Computed values

Formula	Space group	Method	Result
VZn2	Fd-3m, cubic	DFT-PBE	ρ_calc 7.28 g/cm³; E_hull (compound itself excluded from the hull) 106 meV/atom; cohesive energy of the solid 2.48 eV atom⁻¹; DOS at EF 0.61 per eV per atom
Pm4Bi2O9	C2/m	DFT (r2SCAN)	ρ_calc 8.27 g/cm³; E_hull (compound itself excluded from the hull) 11 meV/atom
CrCoB	Pnma	DFT (r2SCAN)	ρ_calc 7.32 g/cm³; E_hull (compound itself excluded from the hull) 59 meV/atom; cohesive energy of the solid 5.02 eV atom⁻¹; DOS at EF 0.48 per eV per atom
CdCsN3O6	R3, rhombohedral	DFT-PBE	ρ_calc 3.64 g/cm³; E_hull (compound itself excluded from the hull) 86 meV/atom; cohesive energy of the solid 3.94 eV atom⁻¹